DFT results

According to PET-OMat-S (machine-learned potential), RbCdP [P63/mmc] has a B0 of 27 GPa.
At the r²SCAN+rVV10 level, Rb2LiSbCl6 [Fm-3m] shows a density-of-states mass of conduction electrons of 2.3 m_e, a NC (300 K) of 8.9e+19 cm^-3, a gap to the next-higher conduction band of 0.38 eV, a hole effective mass mh* of 1.3 m_e, a hole DOS effective mass of 4.4 m_e and a Nv at room temperature of 2.3e+20 cm^-3.